At the PBE-D4 level, the proton form of silicon-substituted AlAsO4 of framework type ATO shows a magnitude of the NH3 adsorption energy of 139 kJ/mol, a magnitude of the PH3 adsorption energy of 70.8 kJ/mol, a calculated density of 2.58 g/cm3 and a limiting pore aperture of 4.1 Å.